{"compound": "AsCoSn", "space_group": "Pmn2₁, #31", "method": "HSE06", "sizes of the largest moments within atomic spheres (Co) [μB]": 1.30}
{"compound": "BaCaBi", "space_group": "P4/nmm", "method": "HSE06", "sizes of the largest moments within atomic spheres (Ca) [μB]": 0.18, "sizes of the largest moments within atomic spheres (Ba) [μB]": 0.15}
{"compound": "AcBaMnO₄", "space_group": "I4mm, #107", "method": "HSE06", "sizes of the largest moments within atomic spheres (Mn) [μB]": 3.53}
{"compound": "SrCuF6", "space_group": "P-1", "method": "HSE06", "sizes of the largest moments within atomic spheres (Cu) [μB]": 0.55, "sizes of the largest moments within atomic spheres (F) [μB]": 0.20}
{"compound": "Br₃IMo", "space_group": "C2/m, #12", "method": "HSE06", "sizes of the largest moments within atomic spheres (Mo) [μB]": 1.58}
{"compound": "CaFe₂O₄", "space_group": "Cmcm, #63", "expt.": "CaFe2O4 (Pnma): ordered moment = 4 μB (for Fe, 4.2 K)", "method": "HSE06", "sizes of the largest moments within atomic spheres (Fe) [μB]": 3.93}
{"compound": "Cs3NaCr2Cl9", "space_group": "P-3m1", "method": "HSE06", "sizes of the largest moments within atomic spheres (Cr) [μB]": 3.14}
{"compound": "F₆Tl₂W", "space_group": "P2₁/c, #14", "method": "HSE06", "sizes of the largest moments within atomic spheres (W) [μB]": 0.92}
{"compound": "V(NH3)3F3", "space_group": "P21/c", "method": "HSE06", "sizes of the largest moments within atomic spheres (V) [μB]": 1.50}
{"compound": "CrInLi₂O₄", "space_group": "I4̄m2, #119", "method": "HSE06", "sizes of the largest moments within atomic spheres (Cr) [μB]": 2.48}
{"compound": "AlFeO₃", "space_group": "Pnma, #62", "method": "HSE06", "sizes of the largest moments within atomic spheres (Fe) [μB]": 3.96}
{"compound": "Cu₂O₉PbSe₃", "space_group": "P1̄, #2", "method": "HSE06", "sizes of the largest moments within atomic spheres (Cu) [μB]": 0.76}
{"compound": "N₆OOs₂Sr₆", "space_group": "R3̄, #148", "method": "HSE06", "sizes of the largest moments within atomic spheres (Os) [μB]": 0.55, "sizes of the largest moments within atomic spheres (N) [μB]": 0.15}
{"compound": "Fe4O5F3", "space_group": "P1", "method": "HSE06", "sizes of the largest moments within atomic spheres (Fe) [μB]": 3.97, "sizes of the largest moments within atomic spheres (O) [μB]": 0.16, "sizes of the largest moments within atomic spheres (F) [μB]": 0.11}
{"compound": "Cu2RhBr6", "space_group": "C2/m", "method": "HSE06", "sizes of the largest moments within atomic spheres (Cu) [μB]": 0.30}
{"compound": "Ge₂MgMnO₆", "space_group": "C2/c, #15", "method": "HSE06", "sizes of the largest moments within atomic spheres (Mn) [μB]": 4.22}